First-principles data

A N-site vacancy (VN) in pyrite-type GeN₂ (chemical potentials set by the host's decomposition products) was studied in r2SCAN with HSE06 band edges, where its formation energy (charge -1, Fermi level at VBM) equals 3.78 eV, its formation energy (charge -2, Fermi level at VBM) equals 6.71 eV and its formation energy (charge -3, Fermi level at VBM) equals 9.67 eV.

Hf₂La₂O₅Se₂ (I4/mmm) (for T = 300 K) was studied in DFT (r2SCAN), where its frequency at 50% cumulative lattice thermal conductivity equals 59 cm-1 and its frequency at 90% cumulative lattice thermal conductivity equals 197 cm-1.

Zr3Cu3Al2 (P-62m) was studied in DFT (r2SCAN), where its Drude plasma frequency equals 2.48 eV, its vF,rms equals 2.24 ×10⁵ m/s, its interconnect figure of merit ρλ equals 19.5 ×10⁻¹⁶ Ω m², its minimum plasma frequency equals 1.77 eV, its largest principal value of ωp equals 2.76 eV and its resistivity scaling figure of merit ρλ for the best axis equals 16.6 ×10⁻¹⁶ Ω m².

LaYGe2 (Pmc21) was studied in DFT (r2SCAN), where its La 5d contribution to N(EF) in states per eV per La atom equals 0.73, its La 4f contribution to N(EF) in states per eV per La atom equals 0.074, its Y 4d contribution to N(EF) in states per eV per Y atom equals 0.77, its Ge 4s contribution to N(EF) in states per eV per Ge atom equals 0.024 and its Ge 4p contribution to N(EF) in states per eV per Ge atom equals 0.20.

AmO₃Pu (Pnma) was studied in DFT (r2SCAN), where its electron effective mass equals 6.30 m0.

AlBa₂BiS₅ (Pnma) was studied in hybrid DFT (HSE06), where its calculated lowest direct bandgap equals 3.40 eV, its calculated Eg^SOC equals 2.91 eV and its calculated min. direct gap (incl. SOC) equals 2.99 eV.

BeAg2GeTe3Se (P1) (+3% biaxial strain in the (001) plane) was studied in DFT (LDA), where its calculated min. direct gap equals 0.299 eV.

BaLaO₆SrW (P222) was studied in r2SCAN+U, where its W spin moment magnitude (with SOC) equals 0.41 μB.

Within r2SCAN+U, Bi₂CuFeO₆ (R3) is found to have a me* (∥ ab) of 0.81 m0 and an electron mass parallel to the c-axis of 1.1 m0.

Within DFT (r2SCAN), HfNiPTa (P2₁/m) (remark: metallic, and in good metals electrons carry most of the heat) is found to have a K/G of 1.85, a longitudinal sound velocity of 5.40 km/s, a transverse speed of sound of 3.03 km/s, an average sound velocity of 3.37 km/s, a θD of 406 K and a κph,min of 1.0 W/mK.

Within r2SCAN0, CaBSbO5 (P3121) is found to have a calculated bandgap of 4.3 eV.

Tin-119 Mössbauer spectra of SSeSn₂ (R3̄m) was studied in r2SCAN+rVV10, where its Sn Mössbauer shift δ (w.r.t. CaSnO₃ or SnO₂) equals 3.75 mm/s, its QS(Sn) equals 0.02 mm/s and its quadrupole asymmetry parameter for tin equals 0.00.

Li2HgMnBr6 (R3) was studied in r2SCAN+U+rVV10, where its Mn spin moment magnitude (with SOC) equals 4.53 μB.

Within DFT-PBEsol, N₂TiWZr (Cc) (remark: without LO-TO splitting) is found to have a maximum zone-center phonon frequency (no LO-TO splitting) of 635 cm-1.

BaCu₂O₂ (I4₁/amd) was studied in DFT (r2SCAN), where its first-order pressure coefficient of the electronic gap equals 12.5 meV/GPa, its calculated change in band gap per unit volumetric strain equals -0.91 eV, its calculated rate of change of the minimum vertical gap with the natural logarithm of volume equals -0.91 eV and its bulk modulus of elasticity equals 72.7 GPa.

Within hybrid DFT (HSE06), C₁₁H₈FeN₄O₇ (P1̄) is found to have a calculated lowest direct bandgap of 1.16 eV.

A random alloy of Ba0.631Ca0.369O (Fm-3m) was studied in hybrid DFT (HSE06), where its calculated bandgap equals 3.8 eV.

C₄H₆CuN₆Na₂O₄ (P2/c) was studied in r2SCAN+rVV10, where its magnetic moment equals 0.0 μB/atom.

MgAg5Al2 (I4/mmm) was studied in DFT (r2SCAN), where its wavelength of the reflectance dip equals 690 nm and its R_min at the reflectivity dip equals 60 %.

Sc2Ru2Al (Immm) (-0.8% biaxial strain in the (001) plane) was studied in DFT (r2SCAN), where its softest optical mode frequency at q = 0 (negative if unstable) equals 114.0 cm-1.

Within hybrid DFT (HSE06), a neutral Rb-site vacancy (VRb) in O₈Rb (C2/m) (36 atoms per supercell) is found to have a density of states N(E) averaged over approximately EF ± 0.4 eV of 0.196 states/eV per atom.

NbP₂S₈ (Cmce) was studied in r2SCAN+rVV10 shifted to the HSE06 gap, where its calculated absorption onset energy minus bandgap equals 0.19 eV, its lowest photon energy with direct absorption coefficient α_dir ≥ 10 μm⁻¹ equals 3.42 eV, its 589 nm absorption coefficient due to k-conserving transitions equals 0.00 per μm and its photovoltaic efficiency limit of a 0.5 μm film from direct optical transitions equals 8.1 %.

An O-on-F substitution (OF) in CdF₆Pd (R3̄) was studied in r2SCAN with HSE06 band edges, where its ZPL energy for hole capture by the -1 charge state equals 3.32 eV, its relaxation energy for hole capture in charge state -1 equals 0.87 eV, its mean energy of the phonons coupled to hole capture by a centre of charge -1 equals 29 meV, its HR factor S, lower limit (h⁺ capture, charge state -1) equals 30.2, its crossing-point barrier for nonradiative multiphonon hole capture by the center in charge state -1 equals 1.72 eV and its luminescence peak if a centre of charge -1 captures a hole radiatively equals 2.45 eV.

Within DFT (r2SCAN), CaIrSi₂Tc (I4̄m2) is found to have a Vzz(Ca) of -3.47 ×10²¹ V/m², a quadrupole asymmetry parameter for calcium of 0.00, a magnitude of e²qQ/h at the Ca site of 3.42 MHz, a position of the highest-frequency peak in the calcium NQR spectrum of 0.733 MHz, a Vzz(Tc) of 10.1 ×10²¹ V/m² and a quadrupole asymmetry parameter for technetium of 0.00.

As₂InN₂Sb₃ (P3m1) was studied in r2SCAN-L, where its hole effective mass (harmonic mean over directions) equals 0.229 m0.

Within DFT (r2SCAN), InLaSi₂ (P3̄m1) (remark: doubtful) is found to have a softest optical mode frequency at q = 0 (negative if unstable) of 58.87 cm-1.

Within HSE06+D3, Cl3F (Cmc21) (at 6 GPa) is found to have a softest optical mode frequency at q = 0 (negative if unstable) of -29.50 cm-1.

Within DFT (r2SCAN), a neutral Al-on-Pt antisite in RhPtNiAl3 (P4mm) (24-atom cell) (remark: doubtful: the result may have an error that comes from the set-up or the analysis) is found to have a mean radial displacement of the defect's first coordination shell (positive outward) of 0.016 Å.

HfIr₂TiY (I4̄m2) was studied in DFT (r2SCAN), where its imaginary part of the dielectric constant due to interband transitions at 0.5 eV equals 64, its imaginary part of the dielectric constant due to interband transitions at 0.75 eV equals 31, its imaginary part of the dielectric constant due to interband transitions at 1 eV equals 20, its imaginary part of the dielectric constant due to interband transitions at 1.25 eV equals 22, its imaginary part of the dielectric constant due to interband transitions at 1.5 eV equals 23 and its imaginary part of the dielectric constant due to interband transitions at 2 eV equals 17.

C₂ErFe (Amm2) was studied in DFT (r2SCAN), where its B0 equals 163 GPa.

A random solid solution of Bi₁.₄₂₉Sb₂.₅₇₁GeTe₇ (P3̄m1) was studied in r2SCAN+rVV10, where its average volume per atom equals 32 Å³ per atom.

S on Se's site in marcasite-type FeSe2 (Pnnm) (in the growth that favours it most) was studied in r2SCAN with HSE06 band edges, where its formation energy (charge +1, Fermi level at VBM) equals -0.15 eV and its formation energy (charge 0, Fermi level at VBM) equals 0.18 eV.